First-principles data

## NaCl-type scandium monobismuthide
r2SCAN+rVV10 results
unit cell volume (Z = 4): 214.2 Å³

## Hg2CdZnS4 (P2)
r²SCAN results
volume of the unit cell: 771.2 Å³
number of atoms in the cell: 32
volume per atom: 24.10 Å³

## LiBiNb2O6 (P4/mmm, tetragonal)
GGA-PBE results
cell volume V: 130.7 Å³
number of formula units Z: 1

## Pt4Zn3Al (I4/mmm, tetragonal)
SevenNet-l3i5 (machine-learned potential) results
unit-cell volume (16 atoms): 234.4 Å³
volume per atom: 14.65 Å³

## Sr2HfTiO6 (Amm2, orthorhombic)
MACE-MPA-0 (machine-learned potential) results
unit cell volume: 268.7 Å³
number of formula units Z: 2

## Cs2CdCoO4 (P21/m, monoclinic)
r2SCAN+U results
unit cell volume: 306.2 Å³
number of formula units Z: 2

## Pd2InAs (Pmn21, orthorhombic)
PET-MAD-S 1.6 (machine-learned potential) results
volume of the conventional unit cell: 141.3 Å³
number of atoms in the cell: 8

## Ga3Al2As5 (I-4m2)
GGA-PBEsol results
volume of the conventional unit cell (20 atoms): 455.7 Å³

## ScTiCo2 (Fm-3m)
GGA-PBEsol results
volume of the unit cell (16 atoms): 217.6 Å³
volume per atom: 13.60 Å³

## Mn2ZrO4 (P4122)
r2SCAN+U results
cell volume: 357.6 Å³
number of formula units Z: 4

## CsAc2CuSeS3 (Cmcm)
r²SCAN results
unit cell volume: 967.4 Å³
number of atoms in the cell: 32

## Ta4Pt3 (P6/mmm, hexagonal)
GGA-PBEsol results
unit cell volume: 115.5 Å³
number of atoms in the cell: 7

## CoGa2SSe3 (P1, triclinic)
GGA-PBEsol results
remark: not the ground state
cell volume V: 155.9 Å³
number of atoms in the cell: 7

## Cu2Al (Fm-3m, cubic)
r²SCAN results
unit cell volume: 178.7 Å³
number of atoms in the cell: 12
volume per atom: 14.89 Å³

## dipotassium telluride (Cmcm, orthorhombic)
PET-OMat-S (machine-learned potential) results
unit cell volume (12 atoms): 488.7 Å³
volume per atom: 40.73 Å³

## B2 CoAl (Pm-3m)
MEAM (force field) results
cell volume V: 23.37 Å³
number of atoms in the cell: 2